DFT results

ordered InGa0.5Al0.5S3 (P-6m2)
functional: DFT (PBEsol)
cell volume (10 atoms): 206.3 Å³

V2GeSn (Pmm2)
functional: HSE06 hybrid DFT
cell volume: 154.7 Å³
number of formula units Z: 2

KCdSbBr5Cl (P1)
functional: PET-OMAD-S (machine-learned potential)
cell volume (9 atoms): 307.8 Å³
volume per atom: 34.20 Å³

CoSnO3 (R-3)
functional: r2SCAN meta-GGA
cell volume (hexagonal axes, 30 atoms): 340.2 Å³

IrNi3GeSi3 (Pm)
functional: SevenNet-l3i5 (machine-learned potential)
cell volume: 105.4 Å³
number of atoms in the cell: 8

Rb2TeI4 (I4/mmm)
functional: r²SCAN+rVV10
cell volume (14 atoms): 641.2 Å³

CaPtSi (Pnma)
functional: r2SCAN meta-GGA
cell volume: 223.5 Å³
number of formula units Z: 4
volume per atom: 18.62 Å³

Rb3Cr3Se5S (Cm)
functional: MACE-MPA-0 (machine-learned potential)
cell volume (Z = 2): 592.3 Å³

Sr2CuMnO3S (P4/nmm)
functional: r2SCAN meta-GGA
cell volume (16 atoms): 234.7 Å³

B4 ZnO
functional: r²SCAN+rVV10
cell volume (4 atoms): 46.81 Å³
volume per atom: 11.70 Å³

Ag6CrO5 (Cmcm)
functional: PBE+U
cell volume (48 atoms): 663.8 Å³

HgZn3S4 (P3m1)
functional: DFT (PBEsol)
cell volume: 164.9 Å³
number of formula units Z: 1
volume per atom: 20.61 Å³